DFT results

We ran r2SCAN with independent particles and HSE06's gap, at long wavelengths on triclinic copper metavanadate [P-1] (gap: HSE06, wavelength: 193, thickness: 500) and found that its zero-frequency IPA refractive index n(0) is 2.09 and its long-wavelength birefringence in the independent-particle approximation is 0.259.

We ran r2SCAN on trigonal KNa<sub>2</sub>Zr<sub>5</sub>Ni<sub>4</sub>Cu<sub>2</sub>Sn<sub>6</sub> [P3m1] and found that its magnetization M is 0.00 μB per atom.

We ran r2SCAN on tetragonal MgPd<sub>3</sub>B [P4/mbm] and found that its number of 4d electrons per palladium atom in filled states is 9.3, its mean energy of the filled palladium 4d states measured from the Fermi level is -3.56 eV, its number of 2p electrons per boron atom in filled states is 2.5 and its mean energy of the filled boron 2p states measured from the Fermi level is -4.81 eV.

We ran r2SCAN+U on triclinic MgV<sub>8</sub>(PO<sub>4</sub>)<sub>12</sub> [P1] and found that its V/N is 12.0 A^3/atom.

We ran PBEsol on hexagonal Ti<sub>2</sub>Zn [P6<sub>3</sub>/mmc] and found that its bulk modulus B<sub>0</sub> is 122 GPa.

When HgPdIr2O6 [Cmmm] is calculated with r2SCAN, the V/N is 11.8 A^3/atom.

We ran r2SCAN on orthorhombic ZnInCrS<sub>4</sub> [Imma] and found that its vibrational Helmholtz free energy at 50 K is 41 meV atom⁻¹, its vibrational Helmholtz free energy at 100 K is 38 meV atom⁻¹, its vibrational Helmholtz free energy at 200 K is 24 meV atom⁻¹, its vibrational Helmholtz free energy at 298 K is 0.0 meV atom⁻¹, its vibrational Helmholtz free energy at 600 K is -115 meV atom⁻¹ and its vibrational Helmholtz free energy at 1000 K is -327 meV atom⁻¹.

When orthorhombic FePtO<sub>4</sub> [Cmmm] is calculated with r2SCAN+U, the V/N is 10.7 A^3/atom.

When the 2D heterostructure ZrSeS/WS<sub>2</sub> is calculated with r2SCAN+rVV10 with HSE06 band edges, the conduction band discontinuity ΔE<sub>c</sub> (positive if higher in ZrSeS) is -1.026 eV.

When tetragonal Sr<sub>2</sub>Ir<sub>3</sub>PdSn<sub>4</sub> [P-4m2] is calculated with r2SCAN, the shear modulus μ is 16.2 GPa, the Young's modulus (Y) is 46.2 GPa, the Poisson's ratio σ is 0.43, the volumetric mass density is 9.80 g cm⁻³, the bulk modulus is 106 GPa and the universal anisotropy factor A<sub>U</sub> is 1.3.

When Sc6CN2 [C2/m] (element: Sc) is calculated with r2SCAN, harmonic, the frequency of the lowest-lying optic mode at the Brillouin-zone centre (r²SCAN, imaginary taken as negative) is 176 cm-1, the maximum Γ-point phonon frequency ω<sub>max</sub> (r²SCAN, no non-analytic term correction) is 543 cm-1, the softest cell-doubling zone-boundary phonon in r2SCAN (imaginary frequencies given as negative) is 67 cm-1, the most negative vibrational frequency with the r2SCAN meta-GGA (0 if all frequencies are real) is 0 cm-1, the maximum phonon frequency (r2SCAN) is 599 cm-1 and the r²SCAN mean phonon frequency is 306 cm-1.

We ran r2SCAN on hexagonal Ag<sub>3</sub>Bi [P6<sub>3</sub>/mmc] and found that its reflection dip wavelength λ<sub>dip</sub> is 500 nm and its reflectance at the dip is 59 %.

We ran MN15-L on La at the Y position (La<sub>Y</sub>) (site 1 of 2) in orthorhombic Y<sub>3</sub>MoC<sub>3</sub> [Cmcm] (with 16.7% lanthanum) and found that its density of states N(E) averaged over approximately E<sub>F</sub> ± 0.4 eV is 0.379 states/eV per atom.

When TlCoMnSe3 [P21/m] is calculated with r2SCAN, the Co-site μ<sub>spin</sub> magnitude (incl. SOC) is 2.18 μ_B and the Mn-site μ<sub>spin</sub> magnitude (incl. SOC) is 3.82 μ_B.

We ran r2SCAN with HSE06 band edges on N vacancy in GaAl2N3 [Cm] (site 2a at 0.85 0 0.82) (remark: further charges may be stable) and found that its transition level (3+/+) above E<sub>v</sub> is 0.63 eV, its transition level (3+/+) below E<sub>c</sub> is 4.06 eV, its donor level (+/0) above E<sub>v</sub> is 3.56 eV, its donor level (+/0) below E<sub>c</sub> is 1.12 eV, its acceptor level (0/-) above E<sub>v</sub> is 3.93 eV and its acceptor level (0/-) below E<sub>c</sub> is 0.76 eV.

We ran r2SCAN on AcCmZr2O7 [Imma] and found that its E above hull is 3 meV atom⁻¹, its atomization energy per atom is 7.22 eV per atom, its volumetric mass density is 8.00 g cm⁻³, its net magnetic moment is 0.00 μB per formula unit and its SOC-corrected formation energy is -3.705 eV per atom.